DFT results

Crystal	Symmetry	Theory	Mass per unit volume [g cm⁻³]	Energy relative to competing phases [meV/atom]
monoclinic Pb₄Fe₂Cr₃Sb₃O₁₆	Cm, no. 8	r²SCAN+U	6.80	129